Simulation summary

r2SCAN+rVV10 run on ZrNbTe4 (C2/m) finished: exfoliation energy normalised by in-plane area = 23.3 meV Å⁻²
vdW-DF-cx run on trigonal Cl1 Nb1 Se1 (P-3m1, #164) finished: exfoliation energy normalised by in-plane area = 20.7 meV Å⁻²
vdW-DF-cx run on rhombohedral Br6 Ge2 Sr1 (R3, #146) finished: exfoliation energy normalised by in-plane area = 19.1 meV Å⁻²
r2SCAN+rVV10 run on monoclinic ordered PdSe0.5S1.5 (Cc, #9) finished: exfoliation energy normalised by in-plane area = 23.0 meV Å⁻²
rev-vdW-DF2 run on rhombohedral Ge1 O3 Ti1 (R-3, #148) finished: exfoliation energy normalised by in-plane area = 11.8 meV Å⁻²
optB86b-vdW run on rhombohedral Cl2 P1 Zr2 (R-3m, #166) finished: exfoliation energy normalised by in-plane area = 18.4 meV Å⁻²
r2SCAN+rVV10 run on ZrNBr (R-3m) finished: exfoliation energy normalised by in-plane area = 16.1 meV Å⁻²
r2SCAN+U+rVV10 run on monoclinic manganese(II) perrhenate (MnRe2O8) (C2/m, #12) finished: exfoliation energy normalised by in-plane area = 26.7 meV Å⁻²
r2SCAN+rVV10 run on tetragonal indium(I) chloride (InCl) (P4/nmm, #129) finished: exfoliation energy normalised by in-plane area = 22.7 meV Å⁻²
vdW-DF3-opt2 run on rhombohedral magnesium tellurite (MgTeO3) (R-3, #148) finished: exfoliation energy normalised by in-plane area = 16.1 meV Å⁻²
r2SCAN+rVV10 run on trigonal Br3 Ca3 Na1 S2 (P3m1, #156) finished: exfoliation energy normalised by in-plane area = 22.9 meV Å⁻²
r2SCAN+rVV10 run on monoclinic Bi2 Mg1 S4 (C2/m, #12) finished: exfoliation energy normalised by in-plane area = 30.0 meV Å⁻², exfoliation energy without dispersion correction = 17.4 meV Å⁻²
r2SCAN+rVV10 run on beta-vanadium(V) oxide (P2_1/m, #11) finished: exfoliation energy normalised by in-plane area = 24.3 meV Å⁻²
r2SCAN+rVV10 run on monoclinic bismuth tribromide (BiBr3) (C2/m, #12) finished: exfoliation energy normalised by in-plane area = 10.7 meV Å⁻²
rev-vdW-DF2 run on TiNbS6 (Pm) finished: exfoliation energy normalised by in-plane area = 23.8 meV Å⁻²
r2SCAN+rVV10 run on triclinic lithium hydrogen sulfate (LiHSO4) (P1, #1) finished: exfoliation energy normalised by in-plane area = 23.1 meV Å⁻²
vdW-DF-cx run on rhombohedral I2 La2 Te1 (R-3m, #166) finished: exfoliation energy normalised by in-plane area = 14.0 meV Å⁻²
r2SCAN+rVV10 run on rhombohedral Ag2 Br6 Te1 (R-3, #148) finished: exfoliation energy normalised by in-plane area = 13.3 meV Å⁻²
r2SCAN+rVV10 run on orthorhombic lithium chloride monoammoniate (Li(NH3)Cl) (Pmn2_1, #31) finished: exfoliation energy normalised by in-plane area = 24.8 meV Å⁻²
r2SCAN+rVV10 run on rhombohedral I2 La2 Sn1 (R-3m, #166) finished: exfoliation energy normalised by in-plane area = 11.9 meV Å⁻²
r2SCAN+D4 run on rhombohedral Cl1 Ge1 I1 La2 (R3m, #160) finished: exfoliation energy normalised by in-plane area = 9.5 meV Å⁻²
r2SCAN+rVV10 run on rhombohedral Al1 Bi1 Te3 (R3m, #160) finished: exfoliation energy normalised by in-plane area = 16.8 meV Å⁻²
rev-vdW-DF2 run on rhombohedral B1 Cl2 Ti2 (R-3m, #166) finished: exfoliation energy normalised by in-plane area = 17.4 meV Å⁻²
r2SCAN+rVV10 run on Ba2Pt (P-3m1) finished: exfoliation energy normalised by in-plane area = 32.5 meV Å⁻²
rev-vdW-DF2 run on orthorhombic Cl1 Ge1 N1 (Pca2_1, #29) finished: exfoliation energy normalised by in-plane area = 10.8 meV Å⁻²
r2SCAN+rVV10 run on orthorhombic magnesium dihydroxide (Mg(OH)2) (Cmc2_1, #36) finished: exfoliation energy normalised by in-plane area = 53.9 meV Å⁻²
vdW-DF-cx run on monoclinic Be1 Cl4 Ge1 (P2_1/m, #11) finished: exfoliation energy normalised by in-plane area = 15.5 meV Å⁻²
vdW-DF3-opt2 run on IrO2 (P-3m1) finished: exfoliation energy normalised by in-plane area = 22.4 meV Å⁻²
optB86b-vdW run on tetragonal stannous oxide finished: exfoliation energy normalised by in-plane area = 29.9 meV Å⁻²
optB86b-vdW run on 1T-zirconium ditelluride (P-3m1, #164) finished: exfoliation energy normalised by in-plane area = 27.2 meV Å⁻²
rev-vdW-DF2 run on trigonal Cd1 Cl1 In1 S2 (P3m1, #156) finished: exfoliation energy normalised by in-plane area = 18.5 meV Å⁻², depth of the freestanding layer's conduction band minimum below the vacuum level = 5.51 eV
optB86b-vdW run on Mg2SCl2 (R-3m) finished: exfoliation energy normalised by in-plane area = 16.7 meV Å⁻²